First-principles data

compound, space group, functional, band gap with spin-orbit coupling in r2SCAN [eV]
NaLaHgI6, "P3, no. 143", r2SCAN with spin-orbit coupling, 1.91
NaTaSe2, P63/mmc, r2SCAN with spin-orbit coupling, 0.66
PbHgSe2, P3m1, r2SCAN with spin-orbit coupling, 0.61
Cs2Au2BrCl5, "Cmmm, no. 65", r2SCAN with spin-orbit coupling, 0.28